Computed values

FeB<sub>3</sub>O<sub>6</sub> (#176) by r2SCAN+U → net magnetic moment per f.u. 0.00 Bohr magnetons
Fe<sub>6</sub>GaTl (#123) by LDA (VWN) (remark: another spin order may be lower) → net magnetic moment per f.u. 14.05 Bohr magnetons
VCr<sub>2</sub>CoAs<sub>3</sub> (#12) by r2SCAN+rVV10 (remark: the magnetic order is undecided) → net magnetic moment per f.u. 2.18 Bohr magnetons
ZrSnSe2S2 (P-3m1) by r2SCAN+rVV10 → net magnetic moment per f.u. 0.00 Bohr magnetons
CsKLu2O4 (P2/m) by r2SCAN+rVV10 → net magnetic moment per f.u. 0.00 Bohr magnetons
Cr<sub>4</sub>ZnGaC<sub>2</sub> (#187) by r2SCAN+rVV10 → net magnetic moment per f.u. 0.00 Bohr magnetons
Cd<sub>2</sub>InAsS<sub>2</sub> (#36) by hybrid DFT (HSE06) → net magnetic moment per f.u. 0.00 Bohr magnetons
LaNi<sub>2</sub>In<sub>2</sub> (#139) by r2SCAN+rVV10 → net magnetic moment per f.u. 0.00 Bohr magnetons
FeW (#221) by SCAN → net magnetic moment per f.u. 1.93 Bohr magnetons
MgCu<sub>4</sub>Si (#216) by DFT (r2SCAN) → net magnetic moment per f.u. 0.00 Bohr magnetons
Mg6AlO8 (Fm-3m) by DFT (r2SCAN) (remark: the magnetic order is undecided) → net magnetic moment per f.u. 0.99 Bohr magnetons
BaAg<sub>2</sub>SiSe<sub>4</sub> (#23) by r2SCAN+rVV10 → net magnetic moment per f.u. 0.00 Bohr magnetons
ScTa<sub>2</sub>C<sub>3</sub> (#160) by DFT (r2SCAN) → net magnetic moment per f.u. 0.00 Bohr magnetons
PrNi2In (Pmma) by MS-PBEl (remark: another spin order may be lower) → net magnetic moment per f.u. 2.13 Bohr magnetons
Ti<sub>2</sub>Co (#139) by HISS → net magnetic moment per f.u. 0.44 Bohr magnetons
BaSrTe<sub>2</sub>S<sub>6</sub> (#146) by DFT (r2SCAN) → net magnetic moment per f.u. 0.00 Bohr magnetons